With r²SCAN+rVV10, we obtain for melt-quenched amorphous Te<sub>0.43</sub>S<sub>0.38</sub>Ge<sub>0.19</sub> (remark: a learned potential made the glass; the alloy has partly unmixed) an isochoric specific heat capacity from harmonic phonons at 100 K of 0.201 kJ/(kg K), an isochoric specific heat capacity from harmonic phonons at 150 K of 0.241 kJ/(kg K), an isochoric specific heat capacity from harmonic phonons at 200 K of 0.264 kJ/(kg K), an isochoric specific heat capacity from harmonic phonons at 250 K of 0.277 kJ/(kg K), an isochoric specific heat capacity from harmonic phonons at 300 K of 0.286 kJ/(kg K) and an isochoric specific heat capacity from harmonic phonons at 400 K of 0.295 kJ/(kg K).
With r²SCAN, we obtain for Rh<sub>2</sub>Pt<sub>3</sub>Sn (Fddd) an asymmetry parameter η of the Rh EFG tensor of 0.98, an electric field gradient V<sub>zz</sub> at Sn of 5.00 ×10²¹ V/m² and an asymmetry parameter η of the Sn EFG tensor of 0.02.
Calculations on MgRuZn<sub>2</sub> (P4/mmm) with r²SCAN yield a mean net atomic charge of Mg from Bader analysis of 1.58 e, a mean net atomic charge of Ru from Bader analysis of -0.99 e and a mean net atomic charge of Zn from Bader analysis of -0.29 e.
Calculations on Nb5In (Cmmm) with r²SCAN yield an average Bader volume per Nb atom of 18.0 Å³ and an average Bader volume per In atom of 21.1 Å³.
With N12, we obtain for LuYO<sub>3</sub> (P2<sub>1</sub>/m) (remark: doubtful: it includes the strain energy of another functional's geometry) a formation enthalpy of -3.3 eV atom⁻¹.
With r²SCAN, we obtain for an In<sub>Ge</sub> center in stannite-type Cu<sub>2</sub>ZnGeTe<sub>4</sub> (1 of 4 replaced) an a of 6.032 angstrom, a length of lattice vector c of 12.09 angstrom, an average distance from the dopant site to its 4 nearest neighbors of 2.779 angstrom and a volumetric strain based on volume per atom of 1.046 %.
With r²SCAN, we obtain for Sc<sub>6</sub>CSe<sub>3</sub>S<sub>2</sub> (C2/m) a reflectance dip wavelength of 530 nm and a dip reflectance of 18 %.
Calculations on Ru<sub>2</sub>PtPd (P4/mmm) with SevenNet-0 (machine-learned potential) yield a lowest optical phonon frequency at Γ (imaginary shown as negative) of -176.3 cm⁻¹.
Experimentally, KFe(SO4)2 (C2/m) has a density of 2.92 g/cm³ (yavapaiite, calculated from X-ray cell). With r²SCAN+U, we obtain for yavapaiite (potassium iron(III) sulfate) a shear modulus of elasticity of 24.7 GPa, an elastic modulus of 61.0 GPa, a Poisson's ratio of 0.23, a calculated density of 2.88 g/cm^3, a K of 31.0 GPa and an elastic anisotropy (universal index) of 1.4.
Calculations on K<sub>2</sub>AuF (R-3m) with SevenNet-l3i5 (machine-learned potential) yield a bulk modulus B of 10 GPa.
Calculations on RhSnS (P2<sub>1</sub>/c) with r²SCAN yield an E<sub>hull</sub> of 0.0 meV/atom, an atomisation energy per atom of 4.49 eV atom⁻¹, a calculated density of 7.49 g/cm^3 and an energy of formation including the spin-orbit interaction of -0.605 eV atom⁻¹.
Calculations on the tantalum triselenide (10-1)/Ta<sub>4</sub>N<sub>5</sub>(100) interface with r²SCAN+rVV10 yield an ideal work of separation of 1.41 J/m2, a shortest interatomic distance across the interface of 2.47 angstrom and a work function difference (TaSe<sub>3</sub> minus Ta<sub>4</sub>N<sub>5</sub>) of 1.56 eV.
Calculations on cobalt(II) hexafluoroarsenate (P-1) with HSE06 yield a calculated band-gap energy of 5.2 eV.
With r²SCAN, we obtain for Pr<sub>4</sub>O<sub>4</sub>Se<sub>3</sub> (Amm2) (remark: 4f levels left out) a linear pressure coefficient of E<sub>g</sub> of 14.2 meV/GPa, a calculated band gap volume deformation potential of -1.20 eV, a calculated direct-gap volume deformation potential a<sub>V</sub> of -1.20 eV and a K of 84.6 GPa.
Calculations on V<sub>5</sub>W<sub>2</sub>Fe (I4/mmm) with r²SCAN yield a volume dependence of the magnetic moment, ∂ln m/∂ln V of 5.14 and a K of 176 GPa.
Calculations on RbLaS2 (R-3m) (300 K) with r²SCAN+rVV10 yield a lattice contribution to the thermal conductivity parallel to a of 4.0 W m-1 K-1, a lattice thermal conductivity κ<sub>l</sub> in the b direction of 4.0 W m-1 K-1 and a lattice thermal conductivity κ<sub>l</sub> in the c direction of 2.4 W m-1 K-1.
With HSE06, we obtain for Cd<sub>4</sub>ZnSSe<sub>4</sub> (R3m) a calculated band-gap energy of 1.6 eV.
Calculations on SrWO2N (P1) with r²SCAN yield an average Bader volume per Sr atom of 15.7 Å³, an average Bader volume per W atom of 9.8 Å³, an average Bader volume per O atom of 12.3 Å³ and an average Bader volume per N atom of 12.9 Å³.
Calculations on Li<sub>3</sub>(O<sub>2</sub>)<sub>2</sub> (P-6m2) with r²SCAN yield a mean atomic volume of 9 Å^3/atom.
Calculations on RbBaTiTaO<sub>6</sub> (R3m) with r²SCAN (remark: without LO-TO splitting) yield a highest-frequency Γ mode without LO–TO splitting of 831 cm⁻¹.
With r²SCAN, we obtain for Cu<sub>2</sub>ZnGeTeSe<sub>3</sub> (P1) a mean Se–neighbor distance (4 nearest neighbors) of 2.432 angstrom.
With HSE06 + spin-orbit coupling, we obtain for YSc<sub>5</sub>N<sub>6</sub> (C2/m) a thermoelectric power of the undoped crystal at 600 K of -268 μV K⁻¹ and a thermoelectric power of the undoped crystal at 900 K of -183 μV K⁻¹.
Calculations on cadmium gallate (Fd-3m) (keeping the CdIn<sub>2</sub>O<sub>4</sub> lattice) with r²SCAN (remark: without LO-TO splitting) yield a highest-frequency Γ mode without LO–TO splitting of 555 cm⁻¹.
With r²SCAN, we obtain for Y<sub>2</sub>TiAl (P3) (remark: the magnetic order is undecided) a largest atomic magnetic moment of 0.61 μ_B, a magnetic polarization J of 0.08 T and a spin polarization ratio at the Fermi energy (absolute value) of 30 %.
Calculations on Eu(NO<sub>3</sub>)(OH)<sub>2</sub> (P2<sub>1</sub>) with HSE06 yield a calculated band-gap energy of 3.6 eV.
With r²SCAN+U+rVV10, we obtain for CsAgMn2I8 (R-3) a formation enthalpy of -0.7 eV atom⁻¹.
Calculations on FeKBr3 (Pnma) with r²SCAN+U+rVV10 yield a number of electrons in occupied 3p states per K atom of 6.0, a centroid of the occupied K 3p PDOS (E<sub>VBM</sub> = 0) of -12.34 eV, a number of electrons in occupied 3d states per Fe atom of 6.2, a centroid of the occupied Fe 3d PDOS (E<sub>VBM</sub> = 0) of -3.43 eV, a number of electrons in occupied 4p states per Br atom of 5.6 and a centroid of the occupied Br 4p PDOS (E<sub>VBM</sub> = 0) of -1.83 eV.
With r²SCAN, we obtain for SrY<sub>2</sub>Si<sub>3</sub>O<sub>10</sub> (P2<sub>1</sub>/m) a single-crystal elastic constant C11 of 168 GPa, a single-crystal elastic constant C12 of 65.9 GPa, a single-crystal elastic constant C13 of 64.8 GPa, a single-crystal elastic constant C22 of 124 GPa, a single-crystal elastic constant C23 of 54.3 GPa and a single-crystal elastic constant C33 of 221 GPa.
Calculations on a neutral V<sub>O</sub> center in KBiO<sub>2</sub> (C2/c) with r²SCAN yield a change in net magnetic moment per vacancy of 0.00 μ_B.
With r²SCAN, we obtain for Mg<sub>4</sub>Zr<sub>13</sub>O<sub>30</sub>(120) surface (P-1) a surface ionization potential of 6.8 eV.
With r²SCAN, we obtain for Y<sub>2</sub>Ag<sub>2</sub>Al<sub>3</sub> (C2/m) a reflectance at a wavelength of 450 nm of 50 %, a reflectance at a wavelength of 550 nm of 51 %, a reflectance at a wavelength of 633 nm of 55 % and a reflectance at a wavelength of 650 nm of 56 %.
Calculations on InAlB<sub>2</sub>As<sub>4</sub> (I-42m) with LAK yield a directionally averaged hole effective mass (harmonic mean) of 0.200 mₑ.